1. Li12As2BiP [Imm2]: SevenNet-0 (machine-learned potential) conventional cell volume 551.2 Å³, number of atoms in the cell 32
2. Mo2S3Se [P3m1]: PBE+D3(BJ) conventional cell volume 107.2 Å³, number of formula units Z 1
3. InAlN2 [P3m1]: DFT-r2SCAN cell volume V 51.74 Å³, number of formula units Z 1, volume per atom 12.93 Å³
4. TaTi2Mo3 [P4/mmm]: DFT-HSE06 cell volume (6 atoms) 95.24 Å³
5. YTiNO2 [I2_12_12_1]: rVV10 cell volume (Z = 4) 237.1 Å³
6. Fe10O11 [P-1]: r2SCAN+U volume of the unit cell 216.9 Å³, number of atoms in the cell 21
7. InAsTe3 [R3m]: optB86b-vdW cell volume V (hexagonal axes, Z = 3) 440.2 Å³
8. Cs16CaHg7I8Br24 [Cm]: HSEsol cell volume 4834 Å³, number of formula units Z 2
9. In2S3 (indium sulphide) [R-3m]: rVV10 (remark: doubtful: it relaxed to a cell whose proportions differ from the given one's by over 8%) conventional cell volume (hexagonal axes) 347.0 Å³, number of formula units Z 3
10. Li2O [P42/mnm]: rigid-ion Morse (force field) volume of the conventional unit cell 59.81 Å³, number of atoms in the cell 6
11. ThSi2-type yttrium disilicide [I4_1/amd]: DFT (LDA) unit cell volume (Z = 4) 219.2 Å³
12. HfPd2Cu [I4/mmm]: DFT-PBEsol conventional cell volume (8 atoms) 119.9 Å³
13. HgCd4STe4 [R3m]: DFT-r2SCAN cell volume (hexagonal axes, 30 atoms) 996.0 Å³, volume per atom 33.20 Å³
14. Na3NbO4 [C2]: DFT-r2SCAN cell volume V 241.6 Å³, number of formula units Z 2
15. AlSi3O3N3 [Amm2]: DFT-r2SCAN conventional cell volume (20 atoms) 214.6 Å³, volume per atom 10.73 Å³
16. Cd3ZnS2Te2 [Cmm2]: PET-MAD-S 1.6 (machine-learned potential) conventional cell volume 453.6 Å³, number of formula units Z 2, volume per atom 28.35 Å³
17. HfNbONS2 [P2_1]: r2SCAN+rVV10 unit-cell volume (Z = 4) 352.6 Å³
18. L12-ordered CoPt3: DFT-r2SCAN volume of the unit cell (Z = 1) 57.44 Å³
19. CuGaBr4 [P-42c]: r2SCAN+rVV10 unit cell volume 335.4 Å³, number of formula units Z 2
20. K2HfO3 [Cmcm]: r2SCAN0 conventional cell volume (Z = 4) 421.7 Å³, volume per atom 17.57 Å³
21. Ta3Mg [Pm-3n]: DFT-PBE unit cell volume 147.9 Å³, number of formula units Z 2
22. Ni6MnO7 [C2/m]: r2SCAN+U unit cell volume (28 atoms) 262.6 Å³
23. ZnCrTeO6 [P-31c]: DFT-r2SCAN cell volume (Z = 2) 194.8 Å³
24. SnPbMg2Se2Te2 [P3m1]: DFT-r2SCAN volume of the conventional unit cell (8 atoms) 256.7 Å³